DFT results

PtNiAl₂ (Fm-3m); DFT-LDA; unit cell volume: 204.3 Å³; number of formula units Z: 4
CdSnNP (P3m1); GGA-PBEsol; unit cell volume: 79.38 Å³; number of atoms in the cell: 4
CdAl2SnAs4 (Pmn21); r2SCAN+rVV10; unit cell volume: 402.1 Å³; number of atoms in the cell: 16
V₃O₅F (P-1); r2SCAN+U; unit cell volume: 184.5 Å³; number of atoms in the cell: 18
NbWO₅ (C2/c); r2SCAN+U; unit cell volume (28 atoms): 343.0 Å³; volume per atom: 12.25 Å³
CsRbCd₂SbAs (Imm2); HSE; unit cell volume: 814.7 Å³; number of formula units Z: 4
In₄SeS (R-3m); r²SCAN; unit cell volume (hexagonal axes, 36 atoms): 955.4 Å³
Y₂Sc₂InN₅ (R3m); r²SCAN; unit cell volume (hexagonal axes): 387.5 Å³; number of atoms in the cell: 30; volume per atom: 12.92 Å³
Li₄NbCu₃O₈ (C2/m); MACE-MPA-0 (machine-learned potential); unit cell volume (Z = 2): 319.8 Å³
orthorhombic SrPbO3 (Pnma); r²SCAN; unit cell volume: 296.0 Å³; number of atoms in the cell: 20
NaHf₂N₃ (P-3m1); DFT-LDA; unit cell volume: 72.90 Å³; number of atoms in the cell: 6; volume per atom: 12.15 Å³
Ta2WSn (Ama2); r²SCAN; unit cell volume: 285.7 Å³; number of formula units Z: 4
C₁₅H₉F₅N₂O₂SSe (P-1); r2SCAN+rVV10; unit cell volume (70 atoms): 758.8 Å³
InPO₄·H₂O (P-1); r²SCAN; unit cell volume (18 atoms): 185.9 Å³; volume per atom: 10.33 Å³
CrCo₂Ir (Amm2); r²SCAN; unit cell volume: 196.8 Å³; number of atoms in the cell: 16; volume per atom: 12.30 Å³
LiGe₂As₃ (Cc); HSE; unit cell volume: 548.6 Å³; number of atoms in the cell: 24